TiPt intermetallic (R-3m); PBEsol+DMFT; Sommerfeld constant: 7.500 mJ/(mol K²)
In(IO3)3 (indium iodate) (P6_3); DFT-r2SCAN; phonon entropy at 50 K: 44 J/(mol K); phonon entropy at 100 K: 113 J/(mol K); phonon entropy at 200 K: 231 J/(mol K); phonon entropy at 298 K: 322 J/(mol K); phonon entropy at 600 K: 517 J/(mol K); phonon entropy at 1000 K: 675 J/(mol K)
Sc2HfNi intermetallic (Cmcm); DFT-r2SCAN; energy above the ground-state hull: 63 meV/atom; E_coh: 4.98 eV atom⁻¹; N(E_F): 1.02 per eV per atom; Sommerfeld constant without mass enhancement: 9.64 mJ/(mol K²); D_calc: 6.80 g/cc; E_form (SOC): -0.217 eV atom⁻¹
TaCo2Ni intermetallic (I-4m2), shear strain of +4.5% between the [100] and [001] directions; PBEsol+DMFT; Sommerfeld constant: 36.676 mJ/(mol K²)
calcium cobalt arsenide (CaCo4As2), film, in (100) orientation,, slab thickness of about 14 Å, surface indexed in the ordered cell; PBEsol+DMFT; Sommerfeld constant: 44.289 mJ/(mol K²)
Pd2InGa2 intermetallic (P-3m1); DFT-r2SCAN; energy above the ground-state hull: 54 meV/atom; E_coh: 3.75 eV atom⁻¹; N(E_F): 0.28 per eV per atom; Sommerfeld constant without mass enhancement: 3.25 mJ/(mol K²); D_calc: 8.73 g/cc
Ba3 N6 Si2 Sr2 (C2/c); DFT-r2SCAN; Cv (T = 50 K): 69 J/(mol K); Cv (T = 100 K): 135 J/(mol K); Cv (T = 200 K): 211 J/(mol K); Cv (T = 298 K): 254 J/(mol K); Cv (T = 600 K): 302 J/(mol K); Cv (T = 1000 K): 316 J/(mol K)
potassium lithium sulfide (KLiS) (P4/nmm); DFT-PBEsol; coefficient of linear expansion at 300 K averaged over the three principal axes: 26.48 10⁻⁶/K; mode-averaged Grüneisen parameter at T = 300 K: 1.357; molar heat capacity at constant pressure and 300 K: 69.90 J/(mol K); 298.15 K entropy: 86.73 J/(mol K)
hafnium silicide (Hf2Si3) (P-4m2); r2SCAN, harmonic, at constant volume; harmonic heat capacity at 298 K by r2SCAN: 111.0 J/(mol K)
Y2Pt4Zn3Ga intermetallic (P-4m2); DFT-r2SCAN; energy above the ground-state hull: 62 meV/atom; E_coh: 4.71 eV atom⁻¹; N(E_F): 0.46 per eV per atom; Sommerfeld constant without mass enhancement: 10.9 mJ/(mol K²); D_calc: 11.24 g/cc; E_form (SOC): -0.868 eV atom⁻¹
Y5NiCu4 intermetallic (P4/mmm); DFT-r2SCAN; energy above the ground-state hull: 36 meV/atom; E_coh: 4.32 eV atom⁻¹; N(E_F): 0.63 per eV per atom; Sommerfeld constant without mass enhancement: 14.7 mJ/(mol K²); D_calc: 6.16 g/cc
Mg2NbNi9 intermetallic (P4/mmm); DFT-r2SCAN; energy above the ground-state hull: 39 meV/atom; E_coh: 4.45 eV atom⁻¹; N(E_F): 0.46 per eV per atom; Sommerfeld constant without mass enhancement: 13.1 mJ/(mol K²); D_calc: 7.84 g/cc
hafnium niobium selenide (HfNbSe4) (P2/m); PBEsol+DMFT; Sommerfeld constant: 6.912 mJ/(mol K²)
Ni3Al co-doped with Fe (7 of 15 Ni sites) and Sn (2 of 5 Al sites); DFT-r2SCAN (remark: it fails the test of stability); relative formation volume ΔV_f/V_elements: -8.92 %; ΔH_f: -0.1754 eV/atom; energy relative to competing phases: 0.1150 eV/atom
YMg3Zn8 intermetallic (P3m1); DFT-r2SCAN; energy above the ground-state hull: 16 meV/atom; E_coh: 1.98 eV atom⁻¹; N(E_F): 0.32 per eV per atom; Sommerfeld constant without mass enhancement: 9.0 mJ/(mol K²); D_calc: 5.64 g/cc
Ge1 La1 Rh2 Sb1 (P4/nmm); DFT-r2SCAN; energy above the ground-state hull: 19 meV/atom; E_coh: 5.20 eV atom⁻¹; N(E_F): 0.55 per eV per atom; Sommerfeld constant without mass enhancement: 6.45 mJ/(mol K²); D_calc: 8.88 g/cc; E_form (SOC): -0.953 eV atom⁻¹
Y8PtIn2 (C2/m); DFT-r2SCAN; energy above the ground-state hull: 88 meV/atom; E_coh: 4.42 eV atom⁻¹; N(E_F): 0.86 per eV per atom; Sommerfeld constant without mass enhancement: 22.3 mJ/(mol K²); D_calc: 5.96 g/cc; E_form (SOC): -0.473 eV atom⁻¹
Hf2CrZn (P4/mmm); DFT-r2SCAN; energy above the ground-state hull: 91 meV/atom; E_coh: 4.48 eV atom⁻¹; N(E_F): 0.72 per eV per atom; Sommerfeld constant without mass enhancement: 6.80 mJ/(mol K²); D_calc: 11.18 g/cc; E_form (SOC): -0.066 eV atom⁻¹
copper beryllium selenide (CuBeSe2) (I-42d); PBEsol+DMFT; Sommerfeld constant: 7.096 mJ/(mol K²)
scandium hafnium phosphide (Sc2HfP) (Cmcm); DFT-r2SCAN; energy above the ground-state hull: 57 meV/atom; E_coh: 5.29 eV atom⁻¹; N(E_F): 0.66 per eV per atom; Sommerfeld constant without mass enhancement: 6.24 mJ/(mol K²); D_calc: 6.31 g/cc; E_form (SOC): -0.835 eV atom⁻¹
W4Cr3 (I4/mmm); DFT-r2SCAN; energy above the ground-state hull: 172 meV/atom; E_coh: 5.88 eV atom⁻¹; N(E_F): 0.36 per eV per atom; Sommerfeld constant without mass enhancement: 6.02 mJ/(mol K²); D_calc: 14.73 g/cc; E_form (SOC): 0.179 eV atom⁻¹
Co2Pd3Pt4 intermetallic (C2/m); PBEsol+DMFT; Sommerfeld constant: 155.97 mJ/(mol K²)
Ag6IrF12 (R-3); DFT-r2SCAN; energy above the ground-state hull: 0.0 meV/atom; E_coh: 3.22 eV atom⁻¹; N(E_F): 0.39 per eV per atom; Sommerfeld constant without mass enhancement: 17.3 mJ/(mol K²); D_calc: 6.26 g/cc; E_form (SOC): -1.395 eV atom⁻¹
PtPd2 intermetallic (I4/mmm); PBEsol+DMFT; Sommerfeld constant: 13.752 mJ/(mol K²)